Simulation summary

- Ca₂Fe₃Sb(PO₄)₆ (space group R3): r²SCAN+U single-crystal elastic constant C11 176 GPa, single-crystal elastic constant C12 55.4 GPa, single-crystal elastic constant C13 79.7 GPa, single-crystal elastic constant C33 198 GPa, single-crystal elastic constant C44 55.0 GPa, single-crystal elastic constant C14 -2.9 GPa
- RbTlBr₂ (space group P4/mmm): r²SCAN+rVV10 single-crystal elastic constant C11 39.8 GPa, single-crystal elastic constant C12 17.3 GPa, single-crystal elastic constant C13 13.6 GPa, single-crystal elastic constant C33 44.1 GPa, single-crystal elastic constant C44 10.7 GPa, single-crystal elastic constant C66 15.7 GPa
- Ag3In2GaSe6 (space group C2): r²SCAN+rVV10 and r²SCAN single-crystal elastic constant C11 80.7 GPa, single-crystal elastic constant C12 50.2 GPa, single-crystal elastic constant C13 38.7 GPa, single-crystal elastic constant C22 63.3 GPa, single-crystal elastic constant C23 50.7 GPa, single-crystal elastic constant C33 81.8 GPa
- BaCuZnAl (space group R3m): DFT-r2SCAN single-crystal elastic constant C11 118 GPa, single-crystal elastic constant C12 34.3 GPa, single-crystal elastic constant C13 15.8 GPa, single-crystal elastic constant C33 84.5 GPa, single-crystal elastic constant C44 8.3 GPa, single-crystal elastic constant C14 -2.3 GPa